DFT results

Compound	Space group	Functional	Unit-cell volume (20 atoms) [Å³]
TaMoPt8	Cmmm, No. 65	EAM (force field)	308.1